1. BeZnSe2 in Pna2_1, orthorhombic: DFT (r2SCAN) mean electron effective mass 0.22 electron masses